- GaTc₃O₁₂ [R3c, rhombohedral]: r2SCAN valence-band separation Ev1 − Ev2 0.00 eV
- LiCaMnCl₅ [C2/c, monoclinic]: r²SCAN+U+rVV10 electron effective mass along [010] 3.4 m0, electron mass in a direction 5° away from the perpendicular to the b–c plane 4.2 m0, electron effective mass at 5° from the c axis 6.5 m0
- V3Mn2Ru [P4/mmm]: r2SCAN DOS at the Fermi level 0.63 per eV per atom
- YAu₂Sn [P6₃/mmc, hexagonal]: r2SCAN electric field gradient Vzz at Y 0.64 ×10²¹ V/m², asymmetry parameter η of the Y EFG tensor 0.00, electric field gradient Vzz at Sn -4.79 ×10²¹ V/m², asymmetry parameter η of the Sn EFG tensor 0.00
- Rb2Zn3(SeO3)4 [P21/c], on the r2SCAN structure: G0W0 from r²SCAN, plus r²SCAN's shift by spin-orbit coupling calculated minimum direct band gap 7.08 eV
- GdAsTe [Pnma]: r2SCAN volumetric mass density 7.67 g/cm³, ΔE vs. competing phases -41 meV/atom, cohesive energy per atom 4.40 eV per atom
- Mg₂Pd₆Te [P-62m, hexagonal]: r2SCAN N(EF) including spin-orbit coupling 0.28 per eV per atom
- TaWMoP₃ [R3, rhombohedral]: r2SCAN D(E) averaged from about 0.2 eV below to about 0.2 eV above EF 0.478 states/eV per atom